First-principles data

Na2ZrF6 [Fm-3m] by HSE06 → unit cell volume (Z = 4) 569.5 Å³
ZnNiFe₄O₈ [R3m] by r2SCAN+U → conventional cell volume (hexagonal axes, 42 atoms) 452.8 Å³
CuZnGaSe3 [Cm] by PBEsol → cell volume V 526.4 Å³, number of atoms in the cell 24
HfTa₃Si₂Ge₂ [Pm] by PBE → conventional cell volume 132.1 Å³, number of formula units Z 1
FeCo₃Si₂ [C2/m] by MACE-MPA-0 (machine-learned potential) (remark: doubtful) → volume of the conventional unit cell 130.5 Å³, number of atoms in the cell 12
Pb4SnS5 [I4/mmm] by PET-OMAD-S (machine-learned potential) → volume of the conventional unit cell (Z = 2) 506.4 Å³, volume per atom 25.32 Å³
Al6PAs5 [Cm] by PET-OMAD-S (machine-learned potential) → unit cell volume 538.9 Å³, number of formula units Z 2
Si₅Ge₃ [P-43m] by PET-OMat-S (machine-learned potential) → unit cell volume 172.2 Å³, number of formula units Z 1
beta-SrCN2 [R-3m] by PET-OMAD-S (machine-learned potential) → volume of the unit cell (hexagonal axes) 202.1 Å³, number of formula units Z 3
Na₃Co₂S₄ [Cm] by r2SCAN → volume of the conventional unit cell (Z = 2) 390.1 Å³
CaCo₂P₂ [I4/mmm] by PBE → volume of the unit cell 142.2 Å³, number of atoms in the cell 10, volume per atom 14.22 Å³
Ta₃S₂ [P2₁] by r2SCAN → unit-cell volume (Z = 4) 381.0 Å³
TaHf₂C₃ [P-3m1] by PBE → volume of the unit cell 72.66 Å³, number of formula units Z 1
GeI3 [R-3] by LDA → volume of the unit cell (hexagonal axes) 914.1 Å³, number of formula units Z 6
ScRu2Si2 [Pbcm] by r2SCAN → unit cell volume 292.2 Å³, number of atoms in the cell 20
PtCoOSe [R3m] by PW91 → cell volume (hexagonal axes) 171.8 Å³, number of formula units Z 3, volume per atom 14.32 Å³
MoAsP [P2/c] by PBEsol → unit cell volume 372.2 Å³, number of atoms in the cell 24
Sr₂ZnO₂Cl₂ [I4/mmm] by r2SCAN+rVV10 → cell volume (Z = 2) 248.1 Å³
SnSi₅ [C2/m] by GFN1-xTB (tight binding) → cell volume (24 atoms) 562.1 Å³
AgSn2 [R-3m] by r2SCAN-L → cell volume V (hexagonal axes) 235.7 Å³, number of atoms in the cell 9
CuSe [F-43m] by PET-OMat-S (machine-learned potential) → volume of the unit cell 165.7 Å³, number of formula units Z 4
BaH₂ [Pnma] by MACE-MPA-0 (machine-learned potential) → volume of the unit cell 220.0 Å³, number of atoms in the cell 12, volume per atom 18.34 Å³
TaN [P63/mmc] by optB86b-vdW → unit cell volume 42.59 Å³, number of formula units Z 2
Fe₄CoPt₃B₄ [Amm2] by PBEsol → conventional cell volume (24 atoms) 242.8 Å³